crystal	symmetry	system	functional	remark	ε(0)	observed
HfZrTi2O8	I-4	-	PBEsol	-	32.2	-
HfSiO4	F-43m	-1.6% biaxial strain in the (001) plane	PBE	-	3.9	unstrained HfSiO4 (amorphous): static permittivity 11
trigonal AlGaAs2	P3m1	-	PBEsol	doubtful	13.5	-
hexagonal HgO	-	-	r2SCAN+rVV10	-	11.0	HgO (Pnma): static permittivity 12.6 (298 K, red form, at 100 kHz)
monoclinic AlGaCu2O4	P2/m	same cell size and shape as Cu2InAlO4	PBE	doubtful	12.4	-
tetragonal InSc2YN4	I4/mmm	-	PBE	doubtful	162.3	-
BiOBr	Pnma	+2.25% biaxial strain in the (001) plane, other dimensions held	PBEsol	-	28.5	-
β-SiC	-	under +1.5% shear between [001] and [110]	PBE	-	10.3	unstrained SiC (3C, F-43m): static permittivity 9.7 (300 K)